Computed values

Crystal & Symmetry & Case & Functional & Result \\
\hline
MgIn$_{2}$Se$_{4}$ & I-42m, tetragonal & -0.8% (110) biaxial strain & HSE & lowest optical phonon at the zone centre (negative if imaginary) 65.98 cm⁻¹ \\
Ti$_{2}$CoAl$_{3}$ & R-3m, rhombohedral & - & SevenNet-0 (machine-learned potential) & lowest optical phonon at the zone centre (negative if imaginary) 31.52 cm⁻¹ \\
Hf$_{2}$ZrTiO$_{8}$ & Cmm2, orthorhombic & -1.2% (001) biaxial strain & GGA-PBEsol & lowest optical phonon at the zone centre (negative if imaginary) 69.99 cm⁻¹; mean electronic relative permittivity 5.585; long-wavelength refractive index (mean over directions) 2.363 \\
Mg$_{2}$PtO$_{4}$ & Pbam, orthorhombic & - & HSE & lowest optical phonon at the zone centre (negative if imaginary) 89.41 cm⁻¹ \\